First-principles data

r²SCAN+rVV10 gives the NaTlBr<sub>4</sub> (011) surface (space group P2<sub>1</sub>2<sub>1</sub>2<sub>1</sub>) (remark: perhaps lowered by a distortion) a surface energy per unit area of 0.2 J m⁻².

r²SCAN+rVV10 predicts that a (120) slab of CCl<sub>2</sub>F<sub>2</sub> (Freon 12) (space group Fdd2) has a surface energy per unit area of 0.1 J m⁻².

r²SCAN gives the Au<sub>2</sub>HfAl (110) surface (space group Fm-3m) a surface energy per unit area of 1.4 J m⁻².

r²SCAN gives the (011) surface of Ba2InGaO5 (space group Imma) (ending in half a plane of In over O) a surface energy per unit area of 1.1 J m⁻².

r²SCAN gives the (012) surface of ScAlO3 perovskite (space group Pnma) a surface energy per unit area of 1.9 J m⁻².

PBEsol gives the (001) surface of Tc6GeSi (space group P4/mmm) a surface energy per unit area of 2.1 J m⁻².

r²SCAN gives the Nb<sub>3</sub>C (210) surface (space group Pmmn) a surface energy per unit area of 2.7 J m⁻².

r²SCAN+rVV10 predicts that the KTl (0001) surface (space group P6<sub>3</sub>/mmc) has a surface energy per unit area of 0.1 J m⁻².

r²SCAN gives the (011) surface of Cu7Se4 (space group Pnma) a surface energy per unit area of 0.2 J m⁻².

r²SCAN gives the Rb<sub>3</sub>PtO<sub>4</sub> (001) surface (space group I4/mmm) a surface energy per unit area of 0.3 J m⁻².

r²SCAN predicts that the YIrSi (100) surface (space group Pnma) (top layer a half-occupied layer of Y, then Ir) has a surface energy per unit area of 1.8 J m⁻².

r²SCAN predicts that the Cu<sub>2</sub>CdGeTe<sub>2</sub>Se<sub>2</sub> (100) surface (space group C2) has a surface energy per unit area of 0.3 J m⁻².

r²SCAN predicts that the Pb<sub>3</sub>SiO<sub>8</sub> (211) surface (space group Immm) has a surface energy per unit area of 0.6 J m⁻².

r²SCAN predicts that the YCuS<sub>2</sub> (100) surface (space group Pnma) (top layer CuS, then Y) has a surface energy per unit area of 0.6 J m⁻².

r²SCAN gives the BaZnSn (10-12) surface (space group P6<sub>3</sub>/mmc) (top layer ZnSn, then 2 Ba) a surface energy per unit area of 0.7 J m⁻².

r²SCAN+rVV10 predicts that the Sr<sub>2</sub>La<sub>2</sub>O<sub>5</sub> (130) surface (space group Cmcm) has a surface energy per unit area of 0.9 J m⁻².

r²SCAN gives a (001) slab of ZnNi<sub>2</sub>O<sub>3</sub>(O<sub>2</sub>) (space group C2/m) (top layer NiO, then O) a surface energy per unit area of 0.8 J m⁻².

r²SCAN+rVV10 predicts that the HfAsSe (010) surface (space group Immm) has a surface energy per unit area of 0.9 J m⁻².

r²SCAN gives the B2 ScPd (111) surface a surface energy per unit area of 1.5 J m⁻².

r²SCAN+rVV10 gives the (130) surface of Y3GaO (space group Cmcm) a surface energy per unit area of 1.2 J m⁻².

r²SCAN gives the Co<sub>3</sub>Ni<sub>7</sub> (11-2) surface (space group C2/m) a surface energy per unit area of 2.2 J m⁻².

HSE06 gives the (010) surface of SrPt2SnAs (space group P21/m) (6.7 Å film) (remark: doubtful: it includes the strain energy of another functional's geometry) a surface energy per unit area of 0.8 J m⁻².

r²SCAN gives the LiBa<sub>2</sub>SrGaP<sub>2</sub>H<sub>2</sub>S (001) surface (space group Pmm2) a surface energy per unit area of 0.7 J m⁻².

r²SCAN+rVV10 predicts that the Cu<sub>2</sub>SiSe<sub>3</sub> (111) surface (space group Cc) (remark: may be polar) has a surface energy per unit area of 0.6 J m⁻².

r²SCAN+U gives the SrVO<sub>3</sub> (001) surface (space group P2<sub>1</sub>/m) (top layer O, then Sr) a surface energy per unit area of 0.5 J m⁻².

r²SCAN+rVV10 predicts that the CuAu-type NaBi (201) surface has a surface energy per unit area of 0.5 J m⁻².

r²SCAN gives a (041)-oriented surface of K3AuTe (space group Cmcm, orthorhombic) a surface energy per unit area of 0.2 J m⁻².

r²SCAN predicts that the ordered Cd<sub>0.2</sub>Zn<sub>0.8</sub>S (310) surface (space group I-4) has a surface energy per unit area of 0.7 J m⁻².

r²SCAN predicts that the PdHf<sub>7</sub>O<sub>16</sub> (011) surface (space group C2/c) has a surface energy per unit area of 1.5 J m⁻².

r²SCAN predicts that the FePdTeO<sub>6</sub> (100) surface (space group P4<sub>2</sub>nm) (top layer O, then 2 O) has a surface energy per unit area of 1.1 J m⁻².

r²SCAN gives the (100) surface of LiInSi2O6 (space group C2/c) a surface energy per unit area of 1.2 J m⁻².

r²SCAN+rVV10 gives the CsFeSe<sub>2</sub> (021) surface (space group C2/c) a surface energy per unit area of 0.4 J m⁻².